Compound & Space group & Theory & Result \\
\hline
Ni2Pd3Au & P4/mmm, no. 123 & r2SCAN & hull distance 39 meV per atom; cohesive energy of the solid 4.18 eV per atom; D(E_F) 0.99 per eV per atom; bare linear specific-heat coefficient γ_b 13.98 mJ/(mol K²); D_calc 12.5 g/cm3; formation enthalpy with spin-orbit coupling -0.011 eV per atom \\
HfTi3Mn3Ir & Pmmm, no. 47 & PBEsol+DMFT & linear specific heat coefficient γ 22.184 mJ/(mol K²) \\
Y2ScCu4Ge2Si2 & Immm, no. 71 & r2SCAN & hull distance 28 meV per atom; cohesive energy of the solid 4.75 eV per atom; D(E_F) 0.18 per eV per atom; bare linear specific-heat coefficient γ_b 4.5 mJ/(mol K²); D_calc 6.21 g/cm3 \\
SrFeHf2N4 & Cmcm, no. 63 & r2SCAN & hull distance 19 meV per atom; cohesive energy of the solid 6.18 eV per atom; D(E_F) 0.23 per eV per atom; bare linear specific-heat coefficient γ_b 4.24 mJ/(mol K²); D_calc 9.03 g/cm3; formation enthalpy with spin-orbit coupling -1.388 eV per atom \\